Calculated properties

Task: estimate the PBEsol result for Si: the Si(001) surface with 2 F added, structure c254ed.
Answer: relative energy (starting structure = 0) -0.19 eV